{"compound": "Ag2Hf(PO4)2", "space_group": "P-3", "method": "r²SCAN", "remark": "without LO-TO splitting", "maximum zone-center phonon frequency (no LO-TO splitting) [1/cm]": 1208}
{"compound": "SrPd₂P₂", "space_group": "I4/mmm", "method": "r²SCAN", "mean ε2 over 800–2500 nm (interband only, no Drude term)": 11}
{"compound": "Mg₃BN₃", "space_group": "P4/mmm", "system": "lithium substitutional on magnesium, Wyckoff site 2h, x = 0.5, y = 0.5, z = 0.26", "method": "HSE06", "remark": "further charges may be stable", "acceptor level (0/-) above Ev [eV]": 0.38, "acceptor level (0/-) below Ec [eV]": 0.89}
{"compound": "PdGeTe₃", "space_group": "C2/m", "method": "r2SCAN+rVV10", "elastic stiffness constant C11 [GPa]": 32.4, "elastic stiffness constant C12 [GPa]": 12.6, "elastic stiffness constant C13 [GPa]": 13.1, "elastic stiffness constant C22 [GPa]": 102, "elastic stiffness constant C23 [GPa]": 18.7, "elastic stiffness constant C33 [GPa]": 28.3}
{"compound": "K3NaPa2Se6", "space_group": "C2/m", "method": "r2SCAN+rVV10 shifted to the HSE06 gap", "calculated optical absorption onset relative to Eg [eV]": 0.06, "E_onset (direct absorption, α = 10/μm) [eV]": 4.18, "absorption coefficient at 589 nm from direct transitions [per μm]": 0.00, "ideal solar conversion efficiency of a 0.5 micron thick PV cell without phonon-assisted absorption [%]": 15.0}
{"compound": "hexagonal diamond Si", "space_group": "P63/mmc", "method": "r2SCAN + spin-orbit coupling", "energy separation of the spin-split valence bands [meV]": 0.00, "valence-band spin-splitting constant [eV Å]": 0.00, "conduction-band spin splitting Δc [meV]": 0.00, "spin-splitting parameter α of the conduction band [eV Å]": 0.00}
{"compound": "CsN₃", "space_group": "P4/mmm", "method": "r²SCAN", "remark": "without LO-TO splitting", "maximum zone-center phonon frequency (no LO-TO splitting) [1/cm]": 2191, "experiment": "CsN3 (I4/mcm): highest zone-centre phonon = 2022 cm⁻¹ (azide antisymmetric stretch (nu3), infrared active)"}
{"compound": "Mg₂TaVO₆", "space_group": "R3", "method": "r2SCAN+U", "specific heat capacity at constant volume cV (T = 298 K) [J g⁻¹ K⁻¹]": 0.498}